Crystal & Space group & Case & Theory & Remark & Result \\
\hline
O$_2$V & No. 61 & - & r²SCAN+U & - & magnetic moment at the V site 0.81 μ_B \\
NiRhO4 & P2/m & - & r²SCAN+U & - & L* value 71; CIE a* 0.00; color parameter b* 18; CIELAB chroma C* 18 \\
AlLiMoOs & No. 216 & (001) biaxial strain, ε$_∥$ = +2.4%, ε$_⊥$ = 0 & hybrid DFT (HSE06) & - & lowest Γ-point phonon frequency excluding acoustic modes (imaginary reported as negative) 148.1 cm-1 \\
monoclinic RbTaSBr4 & No. 5 & - & r²SCAN+rVV10 shifted to the HSE06 gap & - & n(0) 2.12; ion-clamped dielectric constant 4.50; n at 589 nm 2.24; optical birefringence (λ → ∞) 0.126; birefringence Δn at 589 nm 0.151; Abbe number 11 \\
β-N$_2$SZr$_2$ & - & - & perturbation theory (r²SCAN) & - & ion-clamped dielectric constant passed to AMSET 8.6 \\
O$_4$PbU & No. 57 & - & DFT (r2SCAN) & - & energy above the convex hull 0.0 meV/atom; crystal binding energy relative to isolated atoms 5.95 eV/atom; ρ 9.20 g/cm^3; formation energy per atom including spin-orbit coupling -2.650 eV/atom \\
Cl$_2$FHSr$_2$ & No. 115 & - & DFT (r2SCAN) & - & energy above the convex hull 3 meV/atom; crystal binding energy relative to isolated atoms 4.28 eV/atom; ρ 3.74 g/cm^3 \\
BaAgScTe2Se & Cmcm & - & r²SCAN+rVV10 & - & energy above the convex hull 46 meV/atom; crystal binding energy relative to isolated atoms 4.34 eV/atom; ρ 6.08 g/cm^3; formation energy per atom including spin-orbit coupling -1.450 eV/atom \\
film of cubic HfC (100) on tetragonal NdOBr (001) & - & - & r²SCAN+rVV10 & this method failed a lab check: work of separation & ideal work of separation (W$_{sep}$) 0.331 J m-2 \\
CrAmO6 & C2 & - & r²SCAN+rVV10 & - & abs(m$_{spin}$) on Am (SOC) 2.42 μ_B; net spin moment μ$_S$ from a spin-orbit calculation 2.88 μB per formula unit \\
tetragonal AgAlGe2As4 & No. 82 & - & DFT (r2SCAN) & - & calculated E$_{gap}$ 0.24 eV \\
SnSr$_2$ & No. 62 & interstitial H atom (H$_{i}$), Δμ at the growth limit of lowest defect ΔH$_f$ & r²SCAN with HSE06 band edges & further charges may be stable & formation energy for E$_F$ in the middle of the band gap 0.63 eV \\